Calculated properties

At the HSE06 level, a complex of H in an interstitial position and H in an interstitial position (H_i–H_i) in cubic Sc2O3 [Ia-3, cubic] shows a metastable E(-/2-) - E_VBM of 2.31 eV and a metastable E_CBM - E(-/2-) of 3.38 eV.

According to r²SCAN, F on O's site next to interstitial H in wurtzite BeO [P63mc] (remark: some electrons of F_O–H_i(-4) may be the host's own; F_O–H_i(-4) may not be converged) has a metastable E(3-/4-) - E_VBM of 7.97 eV.

At the r²SCAN level, a complex of O-site C and Zr-site Ga (C_O–Ga_Zr) in m-ZrO2 shows a metastable E(4+/3+) - E_VBM of 0.41 eV, a metastable E(+/0) - E_VBM of 2.72 eV, a metastable E(0/-) - E_VBM of 2.84 eV, a metastable E(-/2-) - E_VBM of 2.58 eV and a metastable E(2-/3-) - E_VBM of 2.57 eV.

According to HSE06, a vacancy of Si next to interstitial O in beta-Si3N4 [P63/m] (remark: v_Si–O_i(+2) can rearrange into a lower defect; v_Si–O_i can rearrange into a lower defect) has a metastable E(2+/+) - E_VBM of 1.60 eV and a metastable E_CBM - E(2+/+) of 4.18 eV.

At the r²SCAN level, a complex of a Ga antisite on the Zn site and a missing Zn atom (Ga_Zn–v_Zn) in InGaZnO4 [P2/m, monoclinic] (ordered alloy) shows a metastable E(+/0) - E_VBM of -0.33 eV and a metastable E(0/-) - E_VBM of 0.12 eV.

According to r²SCAN, a complex of N-site O and a missing N atom (O_N–v_N) in wurtzite AlN (remark: O_N–v_N(+4) may not be converged) has a metastable E(4+/3+) - E_VBM of -0.14 eV.

At the r²SCAN level, a complex of Ga-site Fe and O-site S (Fe_Ga–S_O) in beta-Ga2O3 shows a metastable E(3+/2+) - E_VBM of 0.24 eV, a metastable E(2+/+) - E_VBM of 0.37 eV and a metastable E(+/0) - E_VBM of 1.01 eV.

At the r²SCAN level, S on O's site next to Sn on Hf's site in monoclinic HfO2 [P21/c] (remark: a level of S_O–Sn_Hf may be missing) shows a metastable E(-/2-) - E_VBM of 3.58 eV.

At the r²SCAN level, a complex of O-site F and O-site N (F_O–N_O) in wurtzite ZnO (remark: F_O–N_O(+5) has rearranged away from the named sites; F_O–N_O(+5) may not be converged) shows a metastable E(5+/4+) - E_VBM of -1.11 eV.

At the r²SCAN level, a complex of O-site C and O-site C (C_O–C_O) in α-Al2O3 (remark: C_O–C_O(+6) may not be converged; a level of C_O–C_O may be missing) shows a metastable E(6+/5+) - E_VBM of 0.31 eV.

According to HSE06, a complex of O-site C and O-site C (C_O–C_O) in bixbyite In2O3 [Ia-3, cubic] (remark: C_O–C_O(+8) is lower with its parts further apart; C_O–C_O(+8) may not be converged; a level of C_O–C_O may be missing) has a metastable E(8+/7+) - E_VBM of 0.62 eV and a metastable E_CBM - E(8+/7+) of 1.98 eV.

According to HSE06, a complex of O-site F and a missing Hf atom (F_O–v_Hf) in ordered Hf0.5Zr0.5O2 [Pc, monoclinic] (ordered alloy) (remark: the host may rearrange around F_O–v_Hf(0); F_O–v_Hf can rearrange into a lower defect) has a metastable E(0/-) - E_VBM of 1.74 eV and a metastable E_CBM - E(0/-) of 3.84 eV.

According to HSE06, a complex of O-site C and O-site N (C_O–N_O) in α-quartz SiO2 (remark: C_O–N_O(-3) may not be converged) has a metastable E(2-/3-) - E_VBM of 6.22 eV and a metastable E_CBM - E(2-/3-) of 1.56 eV.

At the r²SCAN level, a complex of O-site F and a missing Sn atom (F_O–v_Sn) in cassiterite (SnO2) (remark: the host may rearrange around F_O–v_Sn(0); F_O–v_Sn can rearrange into a lower defect) shows a metastable E(0/-) - E_VBM of 0.98 eV.

At the r²SCAN level, a complex of P-site C and a missing In atom (C_P–v_In) in zinc-blende InP (remark: C_P–v_In can rearrange into a lower defect) shows a metastable E(-/2-) - E_VBM of 0.79 eV and a metastable E(2-/3-) - E_VBM of 0.64 eV.

According to r²SCAN, a vacancy of Zn next to interstitial H in ZnTe [F-43m] (remark: v_Zn–H_i(-3) is lower with its parts further apart) has a metastable E(2-/3-) - E_VBM of 1.16 eV.

At the PBE0 level, Si vacancy in HfSiO4 [I41/amd] (remark: v_Si(-4) may not be converged; v_Si can rearrange into a lower defect) shows a metastable E(3-/4-) - E_VBM of 3.29 eV.

According to HSE06, a complex of Zn-site Al and Se-site Cl (Al_Zn–Cl_Se) in zinc-blende ZnSe [F-43m, cubic] (remark: the host may rearrange around Al_Zn–Cl_Se(0)) has a metastable E(+/0) - E_VBM of 1.73 eV and a metastable E_CBM - E(+/0) of 0.69 eV.

According to r²SCAN, B on Mg's site next to B on Mg's site in MgO [Fm-3m] has a metastable E(2+/+) - E_VBM of 3.63 eV and a metastable E(+/0) - E_VBM of 2.14 eV.

At the HSE06 level, a vacancy of S next to a vacancy of S in zinc-blende ZnS [F-43m] shows a metastable E(4+/3+) - E_VBM of 0.84 eV, a metastable E_CBM - E(4+/3+) of 2.54 eV, a metastable E(3+/2+) - E_VBM of 0.32 eV, a metastable E_CBM - E(3+/2+) of 3.05 eV, a metastable E(2+/+) - E_VBM of 2.10 eV and a metastable E_CBM - E(2+/+) of 1.27 eV.

According to HSE06, a complex of La-site Ge and a missing La atom (Ge_La–v_La) in hexagonal La2O3 (remark: Ge_La–v_La can rearrange into a lower defect) has a metastable E(-/2-) - E_VBM of 1.02 eV, a metastable E_CBM - E(-/2-) of 4.29 eV, a metastable E(2-/3-) - E_VBM of 4.51 eV and a metastable E_CBM - E(2-/3-) of 0.79 eV.

At the r²SCAN level, a complex of Si-site Al and a Si antisite on the C site (Al_Si–Si_C) in 4H-SiC (remark: Al_Si–Si_C(+4) may not be converged) shows a metastable E(4+/3+) - E_VBM of -0.04 eV.

At the HSE06 level, a complex of O-site F and a missing O atom (F_O–v_O) in tetragonal GeO2 shows a metastable E(3+/2+) - E_VBM of 2.46 eV, a metastable E_CBM - E(3+/2+) of 1.28 eV, a metastable E(2+/+) - E_VBM of 1.83 eV and a metastable E_CBM - E(2+/+) of 1.91 eV.

At the HSE06 level, a complex of Ga-site Si and H in an interstitial position (Si_Ga–H_i) in zinc-blende GaAs shows a metastable E(2+/+) - E_VBM of 0.67 eV and a metastable E_CBM - E(2+/+) of 0.67 eV.